Calculated properties

| Crystal | Space group | System | Theory | Remark | Magnetic moment [μ_B/atom] |
|---|---|---|---|---|---|
| orthorhombic Cr4CoRh | Pmma, no. 51 | m/n superlattice, m = 2, n = 2 | TM | doubtful: the cells may be in different spin or electronic states, so their differences needn't come from the stated change | 0.17 |
| orthorhombic Hg3Br2 | Fdd2, no. 43 | - | r²SCAN+D4 | - | 0.00 |
| La2Rh3C2 | Cmmm | - | r²SCAN | - | 0.00 |
| hexagonal Ti3O | P6322, no. 182 | - | r²SCAN | - | 0.00 |